formula & space group & functional & unit cell volume [Å³] & number of atoms in the cell \\
\hline
ZrVTi₂Ge₂Si₆ & C2, No. 5 & PET-OMat-S (machine-learned potential) & 358.3 & 24 \\